## AlGaBN3 [Pm]
DFT (PBEsol) results
volume of the unit cell (12 atoms): 108.9 Å³

## cubic Ag₃Sr [Pm3̄m]
DFT (PBEsol) results
volume of the unit cell: 88.19 Å³
number of atoms in the cell: 4

## triclinic Pd₈Ba₈O₂₃ [P1̄]
r²SCAN+U results
volume of the unit cell: 1200 Å³
number of atoms in the cell: 78

## Zr2VAu [P4/mmm]
MACE-MPA-0 (machine-learned potential) results
volume of the unit cell: 76.84 Å³
number of formula units Z: 1
volume per atom: 19.21 Å³

## Cd5Mg2Se2Te5 [R3m]
DFT (r2SCAN) results
volume of the unit cell (hexagonal axes): 1378 Å³
number of formula units Z: 3

## hexagonal ZrHf₃N₂ [P6₃/mmc]
DFT (r2SCAN) results
volume of the unit cell (12 atoms): 185.2 Å³

## trigonal Zn₃SSeTe [P3m1]
DFT (PBE) results
volume of the unit cell (12 atoms): 291.1 Å³

## tetragonal NiCeSi [I4₁md]
MACE-MPA-0 (machine-learned potential) results
volume of the unit cell (Z = 4): 228.5 Å³

## cubic plumbous oxide (PbO) [Fm3̄m]
DFT-LDA results
volume of the unit cell: 134.2 Å³
number of atoms in the cell: 8
volume per atom: 16.78 Å³

## hexagonal Zr₅Sb₃S [P6₃/mcm]
DFT (r2SCAN) results
volume of the unit cell (18 atoms): 377.8 Å³

## trigonal copper thiogallate (CuGaS₂) [P3m1]
PBE+D3 results
volume of the unit cell (4 atoms): 76.36 Å³

## tetragonal silicon(IV) sulfide (SiS₂) [P4₂/nmc]
r²SCAN+rVV10 results
volume of the unit cell: 124.7 Å³
number of formula units Z: 2

## orthorhombic tin dibromide (SnBr₂) [Pnma]
DFT-LDA results
volume of the unit cell (12 atoms): 346.2 Å³
volume per atom: 28.85 Å³

## monoclinic Si₃BP₅ [P2₁]
r²SCAN+rVV10 results
volume of the unit cell (18 atoms): 311.2 Å³

## trigonal InBSb₂ [P3m1]
PET-OMAD-S (machine-learned potential) results
volume of the unit cell (Z = 1): 100.1 Å³

## rock-salt NaF [Fm-3m]
DFT (PBEsol) results
volume of the unit cell (8 atoms): 99.18 Å³

## trigonal ZrNpSrO₆ [P3̄1c]
r²SCAN+U results
volume of the unit cell (18 atoms): 283.0 Å³

## Sr2SeH2 [I4/mmm]
r²SCAN+D3(BJ) results
volume of the unit cell: 198.6 Å³
number of atoms in the cell: 10

## tetragonal Ga₃InP₂Sb₂ [P4̄m2]
DFT-LDA results
volume of the unit cell: 198.6 Å³
number of atoms in the cell: 8
volume per atom: 24.83 Å³

## trigonal Ti₆N [P3̄1m]
PET-OMAD-S (machine-learned potential) results
volume of the unit cell (7 atoms): 104.0 Å³

## hexagonal zinc silicon nitride (ZnSiN₂) [P6̄m2]
DFT-LDA results
volume of the unit cell (Z = 1): 44.41 Å³

## Co6Zn3Si2Ge [Cmmm]
hybrid DFT (HSE06) results
volume of the unit cell (Z = 2): 263.8 Å³
volume per atom: 10.99 Å³

## orthorhombic MnOF₂ [Cmc2₁]
r²SCAN+rVV10 results
volume of the unit cell (Z = 4): 170.1 Å³

## monoclinic UKBr₆ [C2/m]
r²SCAN+rVV10 results
volume of the unit cell: 578.9 Å³
number of formula units Z: 2
volume per atom: 36.18 Å³

## trigonal Sn₂Ge₃C₇ [P3m1]
DFT (r2SCAN) results
volume of the unit cell: 153.8 Å³
number of formula units Z: 1
volume per atom: 12.82 Å³

## Nb4B [Pmmn]
DFT (r2SCAN) results
volume of the unit cell (40 atoms): 614.4 Å³
volume per atom: 15.36 Å³

## monoclinic Zr₃Hf₂Se₄Te₆ [Cm]
r²SCAN+D3(BJ) results
volume of the unit cell: 866.5 Å³
number of atoms in the cell: 30

## YAlN2 [R-3m]
DFT (r2SCAN) results
volume of the unit cell (hexagonal axes): 136.9 Å³
number of formula units Z: 3

## orthorhombic hafnium monosilicide (HfSi) [Cmmm]
DFT-LDA results
volume of the unit cell (Z = 2): 66.39 Å³

## TaNbMo2 [P2/m]
DFT (PBEsol) results
volume of the unit cell (4 atoms): 65.34 Å³

## cubic GaNi₄Tb [F4̄3m]
DFT (r2SCAN) results
volume of the unit cell (Z = 4): 322.3 Å³
volume per atom: 13.43 Å³

## Ta2NbW3 [P4/mmm]
MS0 results
volume of the unit cell: 98.74 Å³
number of formula units Z: 1